Computed values

Within r²SCAN+rVV10, Ge3TeSe2 (Pnma, orthorhombic) is found to have a total magnetic moment per atom of 0.00 Bohr magnetons per atom.
CaPb3Se4 (calcium lead selenide) (Pm-3m, cubic) was studied in r²SCAN+rVV10, where its total magnetic moment per atom equals 0.00 Bohr magnetons per atom.
MnVO4 (manganese vanadium oxide) (Imma, orthorhombic) was studied in r²SCAN+U, where its total magnetic moment per atom equals 0.00 Bohr magnetons per atom.
Tl2Pb3USe6 (thallium lead uranium selenide) (C2/m, monoclinic) was studied in r²SCAN+rVV10, where its total magnetic moment per atom equals 0.00 Bohr magnetons per atom.
Within DFT (r2SCAN), CrAlSi (chromium aluminum silicide) (Cm, monoclinic) is found to have a total magnetic moment per atom of 0.00 Bohr magnetons per atom.
Within DFT (r2SCAN), HfTa3Fe8 (R3m) is found to have a total magnetic moment per atom of 1.32 Bohr magnetons per atom.
Cu2CrS4 (copper chromium sulfide) (P-42m, tetragonal) was studied in r²SCAN+rVV10, where its total magnetic moment per atom equals 0.00 Bohr magnetons per atom.
Within r²SCAN+rVV10, Pu3ICl7 (P3m1, trigonal) is found to have a total magnetic moment per atom of 1.45 Bohr magnetons per atom.